Simulation summary

With r2SCAN+U+rVV10, we obtain for AgCoF6 [P-1] an elastic constant (C11) of 73.7 GPa, an elastic constant (C12) of 15.7 GPa, an elastic constant (C13) of 36.1 GPa, an elastic constant (C22) of 48.4 GPa, an elastic constant (C23) of 28.2 GPa and an elastic constant (C33) of 79.3 GPa. With r2SCAN+rVV10, we obtain for amorphous Zn0.52In0.33Si0.15O1.315 (remark: a learned potential made the glass; this method failed its lab check; its conductivities tend to be low) a Allen-Feldman thermal conductivity (600 K) of 0.788 W/(m K). With r2SCAN, we obtain for CaSc3Se4 [Cmmm] a resistivity times mean free path along worst axis of 15.7 ×10⁻¹⁶ Ω m². Calculations on the (11-20) surface plane of Au2Cu2Sn3Bi [P3m1] (thickness t = 8.6 Å) with PBEsol yield a work function of 4.5 eV. With r2SCAN+rVV10 and r2SCAN, we obtain for In3AsP2 [Cc] a strongest Raman line of 299 cm-1, a strongest Raman line percent of area of 13, a strongest Raman line efficiency of 510 ×10⁻⁹ per cm per sr, a total Raman efficiency of 3800 ×10⁻⁹ per cm per sr and a mean electronic permittivity of 10.49. With HSE06, we obtain for Li2AlBS4 [I-4] a theoretical band gap of 4.1 eV. With r2SCAN, we obtain for BaCN2 [R-3m] (-1% biaxial strain in the (0001) plane) a volume of 20 Å³ per atom. With r2SCAN, we obtain for Cd substituting for In in Mg2Ni3In3 [P63/mcm] (1 in 12) a density of states within about 0.4 eV of the Fermi level of 0.396 states/eV per atom. With PBEsol, we obtain for HfNbCu2Si4 [P4mm] a formation energy of -0.5 eV per atom. With r2SCAN+rVV10, we obtain for Cs2AgTaS4 [Fddd] an electron density of states mass of 3.2 m_e, an effective density of conduction states at 300 K of 1.4e+20 per cm³, a distance to the next conduction band of 0.00 eV, a hole mass of 2.1 m_e, a hole density of states mass of 5.2 m_e and an effective density of valence states at 300 K of 3e+20 per cm³. Calculations on K2CeBr2Cl4 [C2/m] with r2SCAN+rVV10 yield a shear modulus of 4.1 GPa, a Young's modulus of 11.2 GPa, a Poisson ratio of 0.36, a density of 3.07 g/cm³, a hydrostatic bulk modulus of 13.4 GPa and a universal anisotropy index of 1.1. With r2SCAN+U, we obtain for Co3(AsO4)2 [P21/c] an elastic constant (C11) of 197 GPa, an elastic constant (C12) of 77.7 GPa, an elastic constant (C13) of 83.0 GPa, an elastic constant (C22) of 131 GPa, an elastic constant (C23) of 76.9 GPa and an elastic constant (C33) of 168 GPa. With r2SCAN+rVV10, we obtain for NaAgPo [P4/nmm] a field gradient Vzz (Na) of 0.25 ×10²¹ V/m², a field gradient's asymmetry (Na) of 0.00, a quadrupole coupling size (Na) of 0.631 MHz, a highest NQR line (Na) of 0.315 MHz, a field gradient Vzz (Ag) of -1.57 ×10²¹ V/m² and a field gradient's asymmetry (Ag) of 0.00. Calculations on Pd2ZnIn2 [P-3m1] with r2SCAN yield a colour CIELAB (L*) of 76, a colour CIELAB (a*) of -1, a colour CIELAB (b*) of -4 and a colour CIELAB (C*) of 4. With r2SCAN, we obtain for Nd2LuGa5O12 [I4122] a largest acousto-optic figure of merit for longitudinal sound of 0.39 10⁻¹⁵ s³/kg, a largest Brillouin figure n⁷p²/ρv of 1.9 10⁻⁹ m² s/kg, a change of the mean refractive index with pressure of -0.75 10⁻³ per GPa and a largest stress-optic coefficient of 3.12 per TPa. Calculations on CuIn4AlSe8 [P-42m] with r2SCAN+rVV10 yield a percent change of axes for 1 percent of volume (a) of 0.34 and a percent change of axes for 1 percent of volume (c) of 0.33. With r2SCAN+U, we obtain for BaLaMnNbO6 [P1] (at 300 K) a cubic forces at classical thermal displacements percent of harmonic of 15, a four phonon percent of heat carrying phonons scattering of 6 and a tunnelling percent of conductivity of 16. Calculations on NaSiBO4 [P63] with r2SCAN yield a hole mass (in the ab plane) of 6.2 m_e and a hole mass (along c) of 1.3 m_e. Calculations on MoI3 [P63/mcm] (temperature: 300, mass of: I, mass: 79.9) with Boltzmann equation in r2SCAN+U+rVV10, with I's mass set to 79.9 yield a mean width of the phonons, as a share of their frequency, at 300 K by the Boltzmann equation in r2SCAN+U, with one element's mass changed of 1.35 %, a share of the lattice thermal conductivity that is tunnelling between modes at 300 K by the Boltzmann equation in r2SCAN+U, with one element's mass changed of 2.09 %, a share of the heat-carrying phonons' scattering that is by four-phonon collisions at 300 K by the Boltzmann equation in r2SCAN+U, with one element's mass changed of 24.3 % and a free path beyond which half of the heat is carried at 300 K by the Boltzmann equation in r2SCAN+U, with one element's mass changed of 16.5 nm. With HSE06, we obtain for CsCuTe [C2/m] a theoretical band gap of 1.6 eV. With HSE06, we obtain for a neutral Mn vacancy in MnGeO3 [Cmcm] (30-atom cell) (remark: not the ground state) a theoretical widest gap near the Fermi level of 2.110 eV, a theoretical gap between filled and empty levels of 0.335 eV, a net spin moment of the cell of 23 μB and a largest spin moment on one atom of 4.549 μB. With r2SCAN, we obtain for BaCu4Sb2 [R-3m] an electrons per atom (filled shells, Sb 5p) of 4.4 and a band centre from the Fermi level (filled shells, Sb 5p) of -3.41 eV. With r2SCAN, we obtain for Zr8N7 [C2/m] a width of the hyperbolic range of photon energy of 0.00 eV, a chroma C* of 8, a lightness L* of 87, a redness a* of -1, a yellowness b* of 8 and a least plasma energy over polarisations of 3.45 eV. In the lab, CoFe2O4 (H1_1 (spinel type), Fd-3m) at ambient pressure shows a = 8.4 Å (diffraction). In the lab, CoFe2O4 (inverse spinel, Fd-3m) at ambient pressure shows a density of 5.29 g/cm³ (298 K, X-ray density). Calculations on spinel CoFe2O4 (at a pressure of 6 GPa) with r2SCAN yield a lattice constant a of 8.359 Å, a density of 5.336 g/cm³, a mean distance to the nearest neighbour of 1.960 Å, a shortest distance from Fe to its first shell of neighbours of 2.019 Å, a longest distance from Fe to its first shell of neighbours of 2.019 Å and a change in volume of -2.925 %.